When rhombohedral Y3Pd2Zn7 (R-3m) is calculated with r²SCAN, the reflectance dip wavelength is 440 nm and the reflectance at the dip is 36 %.